Simulation summary

Ag3Sn with 4/18 of the Ag sublattice occupied by Cu and 1/6 of the Sn sublattice by Zn
functional: r2SCAN
remark: it fails the test of stability
relative formation volume: -4.94 %
formation energy relative to the pure elements: 0.0281 eV/atom
ΔE vs. competing phases: 0.055 eV/atom

Ga2Al3Sb5 (Imm2)
functional: PET-OMAD-S (machine-learned potential)
lowest zone-center optical phonon frequency (negative if imaginary): 48.84 cm-1
isotropically averaged linear thermal expansion coefficient (TEC) at 300 K: 4.011 10⁻⁶/K
average Grüneisen parameter at 300 K: 0.444
molar heat capacity at constant pressure and 300 K: 232.1 J/(mol K)
298.15 K entropy: 356.7 J/(mol K)